We ran r²SCAN+rVV10 and HSE06 on CsEuAsS3 (P21/c) and found that its electronic permittivity is 4.60, its ionic permittivity is 5.64, its refractive index is 2.15, its birefringence is 0.103, its reflectance below the gap is 0.133 and its electronic polarisability is 21.7 Å³ per formula unit.
We ran r²SCAN and HSE06 on MgZn2MnS4 (I-42m) and found that its electronic permittivity is 4.71, its ionic permittivity is 2.92, its refractive index is 2.17, its birefringence is 0.005, its reflectance below the gap is 0.136 and its electronic polarisability is 22.1 Å³ per formula unit.
When CaCrP2O7 (P-1) is calculated with HSE, the electronic permittivity is 2.79, the refractive index is 1.67, the birefringence is 0.029, the reflectance below the gap is 0.063 and the electronic polarisability is 11.9 Å³ per formula unit.
When Ba2TbNbO6 (I4/m) is calculated with PBE+D3, the electronic permittivity is 4.84.
We ran r²SCAN on MgZrWO6 (P42nm) and found that its electronic permittivity is 4.86, its ionic permittivity is 34.5, its refractive index is 2.20, its birefringence is 0.072, its reflectance below the gap is 0.141 and its electronic polarisability is 14.0 Å³ per formula unit.
Measurements on Na5Al3F14 (P4/mnc) find a refractive index of 1.33 (chiolite) and a size of the birefringence of 0.007 (chiolite, single crystal, at 589 nm). When chiolite (Na5Al3F14) is calculated with r²SCAN (remark: has imaginary modes), the electronic permittivity is 1.86, the refractive index is 1.36, the birefringence is 0.007, the reflectance below the gap is 0.024, the electronic polarisability is 13.3 Å³ per formula unit and the highest polar longitudinal frequency is 731 cm-1.
We ran HSE on FeGaSbO6 (C2/c) and found that its electronic permittivity is 7.26, its refractive index is 2.70, its birefringence is 1.495, its reflectance below the gap is 0.210 and its electronic polarisability is 15.6 Å³ per formula unit.
When LaI3 (lanthanum triiodide) (Cmcm) is calculated with HSE, the electronic permittivity is 4.86, the refractive index is 2.21, the birefringence is 0.219, the reflectance below the gap is 0.141 and the electronic polarisability is 21.0 Å³ per formula unit.
When CuAsO2 (C2) is calculated with HSE, the electronic permittivity is 4.07, the refractive index is 2.02, the birefringence is 0.143, the reflectance below the gap is 0.114 and the electronic polarisability is 7.09 Å³ per formula unit.
We ran HSE on In2GaAlS6 (C2/c) and found that its electronic permittivity is 5.50, its refractive index is 2.35, its birefringence is 0.060, its reflectance below the gap is 0.162 and its electronic polarisability is 33.1 Å³ per formula unit.
When La5InSe8 (I-4) is calculated with r²SCAN and r²SCAN+rVV10, the electronic permittivity is 9.42, the ionic permittivity is 15.6, the refractive index is 3.07, the birefringence is 0.065, the reflectance below the gap is 0.259 and the electronic polarisability is 66.5 Å³ per formula unit.
We ran r²SCAN on ScSnTaO6 (P42nm) and found that its electronic permittivity is 4.53, its ionic permittivity is 17.7, its refractive index is 2.13, its birefringence is 0.123, its reflectance below the gap is 0.130 and its electronic polarisability is 13.9 Å³ per formula unit.
When LuWO4 (P2/c) is calculated with r²SCAN+U and HSE06, the electronic permittivity is 4.60, the ionic permittivity is 13.3, the refractive index is 2.15, the birefringence is 0.089, the reflectance below the gap is 0.133 and the electronic polarisability is 9.21 Å³ per formula unit.
We ran r²SCAN on Ti3W2O12 (Pbcn) and found that its electronic permittivity is 4.55, its ionic permittivity is 21.4, its refractive index is 2.13, its birefringence is 0.062, its reflectance below the gap is 0.131 and its electronic polarisability is 36.1 Å³ per formula unit.
When AgGaMo2O8 (P-3m1) is calculated with HSE, the electronic permittivity is 3.44, the refractive index is 1.85, the birefringence is 0.107, the reflectance below the gap is 0.090 and the electronic polarisability is 18.8 Å³ per formula unit.
We ran HSE on GaV2O6 (Cm) and found that its electronic permittivity is 4.26, its refractive index is 2.06, its birefringence is 0.123, its reflectance below the gap is 0.121 and its electronic polarisability is 13.9 Å³ per formula unit.